Simulation summary

Cd2O(OH)2 [P-3m1] was studied in r²SCAN+D3, where its unit cell volume (Z = 1) equals 76.30 Å³.

tetragonal sodium tetrahydridoborate [P42/nmc] was studied in MS2, where its unit cell volume equals 106.2 Å³, its number of formula units Z equals 2 and its volume per atom equals 8.850 Å³.

wurtzite indium monoantimonide was studied in GGA-PBE, where its cell volume equals 144.3 Å³ and its number of formula units Z equals 2.

Ni3 Rh3 Ta2 [Pmmm] was studied in r²SCAN, where its unit cell volume (8 atoms) equals 106.2 Å³.